Computed values

| Formula | Symmetry | System | Method | Remark | Result |
|---|---|---|---|---|---|
| Sr4As2O | #139 | F-on-O substitution, in the growth that favours it most | r²SCAN+rVV10 with HSE06 band edges | further charges may be stable | E_f(q = +1, EF = E_VBM) -1.17 eV; E_f(q = 0, EF = E_VBM) 0.65 eV |
| ordered In0.75Al0.25Sb | #121 | Si-on-Al substitution, in the growth that favours it most | r²SCAN+rVV10 with HSE06 band edges | - | E_f(q = +1, EF = E_VBM) 0.25 eV; E_f(q = 0, EF = E_VBM) 1.08 eV; E_f(q = -1, EF = E_VBM) 2.58 eV |
| CrVO4-type indium phosphate | #63 | vacant O site, site 8f at 0 0.25 0.06, in the growth that favours it most | r²SCAN with HSE06 band edges | further charges may be stable | E_f(q = +2, EF = E_VBM) -2.21 eV; E_f(q = +1, EF = E_VBM) -0.71 eV; E_f(q = 0, EF = E_VBM) 1.06 eV |
| BaSr3O4 | Cmmm | N on O's site, site 4i at 0 0.26 0, in the growth that favours it most | r²SCAN with HSE06 band edges | - | E_f(q = 0, EF = E_VBM) 1.16 eV; E_f(q = -1, EF = E_VBM) 3.53 eV |
| AgInSeS | #9 | Se on the S site, in the growth that favours it most | r²SCAN+rVV10 with HSE06 band edges | - | E_f(q = 0, EF = E_VBM) 0.00 eV |
| Na2AuSb | #63 | vacant Au site, in the growth that favours it most | r²SCAN+rVV10 with HSE06 band edges | - | E_f(q = 0, EF = E_VBM) 1.26 eV; E_f(q = -1, EF = E_VBM) 1.43 eV |
| tetragonal double perovskite Sr2GaSbO6 | - | F-on-O substitution, site 4e at 0 0 0.25, in the growth that favours it most | r²SCAN with HSE06 band edges | - | E_f(q = +1, EF = E_VBM) -1.71 eV; E_f(q = 0, EF = E_VBM) 1.51 eV |
| Sr3SnAs4 | #62 | vacant Sr site, site 8d at 0.05 0.55 0.31, in the growth that favours it most | r²SCAN+rVV10 with HSE06 band edges | further charges may be stable | E_f(q = -2, EF = E_VBM) 2.10 eV |
| huntite (CaMg3(CO3)4) | - | Cl-on-O substitution, site 9e at 0.86 0 0.5, in the growth that favours it most | r²SCAN with HSE06 band edges | - | E_f(q = +1, EF = E_VBM) 0.01 eV; E_f(q = 0, EF = E_VBM) 4.30 eV; E_f(q = -1, EF = E_VBM) 8.88 eV |
| pyrochlore-type scandium disilicate | - | N-on-O substitution, site 8a at 0.12 0.12 0.12, in the growth that favours it most | r²SCAN with HSE06 band edges | - | E_f(q = +2, EF = E_VBM) 1.61 eV; E_f(q = -1, EF = E_VBM) 4.28 eV |
| Ba3Nb2O2(PO4)4 | #2 | interstitial H atom, in the growth that favours it most | r²SCAN with HSE06 band edges | - | E_f(q = +1, EF = E_VBM) -2.38 eV; E_f(q = 0, EF = E_VBM) 1.21 eV; E_f(q = -1, EF = E_VBM) 5.79 eV |
| CuPt-ordered InAs0.5P0.5 | - | Fe-on-In substitution, site 3a at 0 0 0.5, in the growth that favours it most | r²SCAN+rVV10 with HSE06 band edges | - | E_f(q = +1, EF = E_VBM) 2.51 eV; E_f(q = 0, EF = E_VBM) 1.77 eV; E_f(q = -1, EF = E_VBM) 2.41 eV; E_f(q = -2, EF = E_VBM) 3.92 eV |
| Ba6Sc2Al4O15 | #13 | Mg-on-Sc substitution, in the growth that favours it most | r²SCAN with HSE06 band edges | further charges may be stable | E_f(q = -1, EF = E_VBM) 2.06 eV |
| KNaSmTaO5 | P4/nmm | Mg on Na's site, in the growth that favours it most | r²SCAN with HSE06 band edges | - | E_f(q = +1, EF = E_VBM) -3.43 eV; E_f(q = -1, EF = E_VBM) 5.99 eV |
| zinc cyanamide (ZnCN2) | #122 | vacant N site, in equilibrium with the phases into which the crystal would decompose | r²SCAN with HSE06 band edges | - | E_f(q = +1, EF = E_VBM) -0.34 eV; E_f(q = 0, EF = E_VBM) 2.82 eV; E_f(q = -1, EF = E_VBM) 6.12 eV; E_f(q = -2, EF = E_VBM) 10.87 eV |
| Na2Ga2GeO6 | #12 | vacant Na site, in the growth that favours it most | r²SCAN with HSE06 band edges | further charges may be stable | E_f(q = +1, EF = E_VBM) 2.28 eV; E_f(q = 0, EF = E_VBM) 1.85 eV; E_f(q = -1, EF = E_VBM) 3.12 eV |
| Al2TeSe2 | #109 | N-on-Se substitution, in the growth that favours it most | r²SCAN+rVV10 with HSE06 band edges | further charges may be stable | E_f(q = 0, EF = E_VBM) 2.28 eV; E_f(q = -1, EF = E_VBM) 2.97 eV |
| K2ThSeS2 | #12 | Th on the K site, site 2d at 0 0.5 0.5, in the growth that favours it most | r²SCAN+rVV10 with HSE06 band edges | - | E_f(q = +3, EF = E_VBM) -6.77 eV; E_f(q = +2, EF = E_VBM) -4.34 eV; E_f(q = +1, EF = E_VBM) -1.54 eV; E_f(q = 0, EF = E_VBM) 1.54 eV; E_f(q = -1, EF = E_VBM) 5.00 eV; E_f(q = -2, EF = E_VBM) 8.74 eV |
| tellurium trioxide (TeO3) | #167 | S-on-O substitution, in equilibrium with the phases into which the crystal would decompose | r²SCAN with HSE06 band edges | further charges may be stable | E_f(q = +3, EF = E_VBM) 1.24 eV; E_f(q = +2, EF = E_VBM) 2.80 eV; E_f(q = +1, EF = E_VBM) 5.42 eV; E_f(q = 0, EF = E_VBM) 7.73 eV |
| Ba2TiSi2O8 | P4bm | interstitial O, in the growth that favours it most | r²SCAN with HSE06 band edges | - | E_f(q = +2, EF = E_VBM) -1.78 eV; E_f(q = 0, EF = E_VBM) 1.42 eV; E_f(q = -1, EF = E_VBM) 5.55 eV; E_f(q = -2, EF = E_VBM) 8.20 eV |
| MgZn2O3 | Imm2 | Zn on Mg's site, in the growth that favours it most | r²SCAN with HSE06 band edges | Its formation energy is below zero at every Fermi level, so either the crystal takes up this defect in bulk, or a competing phase that would limit it isn't listed | E_f(q = 0, EF = E_VBM) -0.13 eV |
| ZnAlSbTe | #160 | Mg-on-Al substitution, in the growth that favours it most | r²SCAN+rVV10 with HSE06 band edges | - | E_f(q = 0, EF = E_VBM) 1.40 eV; E_f(q = -1, EF = E_VBM) 1.46 eV |
| Sr3ZnPdO6 | R-3c | O vacancy, in the growth that favours it most | r²SCAN with HSE06 band edges | - | E_f(q = +1, EF = E_VBM) -0.16 eV; E_f(q = 0, EF = E_VBM) 1.58 eV; E_f(q = -1, EF = E_VBM) 4.52 eV |
| CuAu-type In0.5Ga0.5As | - | Mg-on-In substitution, in the growth that favours it most | r²SCAN+rVV10 with HSE06 band edges | - | E_f(q = 0, EF = E_VBM) 0.77 eV; E_f(q = -1, EF = E_VBM) 0.79 eV |